Simulation summary

With r²SCAN, we obtain for Cu₈WCr (P2/m, monoclinic) (remark: doubtful: the cell and its end members may not have kept one structure) a mixing energy relative to WCu₄ and CrCu₄ in the R3̄m structure of -13.10 meV/atom.